Within MS0, WGeSi (Cmmm) is found to have a theoretical band gap of 0.00 eV.

Within r²SCAN with HSE06 band edges, Al on Be's site in chalcopyrite BeSnAs2 (I-42d) (in the growth that favours it most) is found to have a formation energy with Fermi level in mid gap of 0.37 eV.

Hole-type charge carriers in ordered ZnSe0.875S0.125 (F-43m) was studied in PBEsol on HSE06 bands + SOC, where its density of states mass of all valleys at 300 K equals 1.0 m_e, its effective density of states at 300 K equals 2.6 ×10¹⁹ per cm³, its modelled Seebeck coefficient at 1e18 per cm3 at 300 K equals 450 μV/K, its modelled highest power factor at 300 K equals 9.2 μW/(cm K²), its electronic permittivity equals 6.10 and its static permittivity equals 9.2.

AgMnF4 (P2_1/c) was studied in r²SCAN+U, where its other spins edge below the valence band top equals 0.15 eV and its other spins edge above the conduction band bottom equals 1.68 eV.